Simulation summary

When GeSi₃Ti₂ (space group #59) is calculated with r²SCAN (remark: metallic, and in good metals electrons carry most of the heat), the κ_e (Wiedemann–Franz, 300 K) is 38 W/(m·K), the bulk-to-shear modulus ratio is 1.23, the longitudinal elastic wave velocity (v_l) is 7.52 km s⁻¹, the shear wave velocity is 4.70 km s⁻¹, the mean sound velocity v_m is 5.17 km s⁻¹, the Debye temp. is 630 K and the κ_min is 1.6 W/(m·K).
We ran r²SCAN on Heusler AlCu₂Hf (remark: metallic, and in good metals electrons carry most of the heat) and found that its κ_e (Wiedemann–Franz, 300 K) is 57 W/(m·K), its bulk-to-shear modulus ratio is 2.54, its longitudinal elastic wave velocity (v_l) is 4.90 km s⁻¹, its shear wave velocity is 2.49 km s⁻¹, its mean sound velocity v_m is 2.79 km s⁻¹, its Debye temp. is 340 K and its κ_min is 0.92 W/(m·K).
When C₂PSiZr₄ (space group #187) is calculated with r²SCAN (remark: metallic, and in good metals electrons carry most of the heat), the κ_e (Wiedemann–Franz, 300 K) is 16 W/(m·K), the bulk-to-shear modulus ratio is 1.48, the longitudinal elastic wave velocity (v_l) is 7.39 km s⁻¹, the shear wave velocity is 4.41 km s⁻¹, the mean sound velocity v_m is 4.88 km s⁻¹, the Debye temp. is 576 K and the κ_min is 1.4 W/(m·K).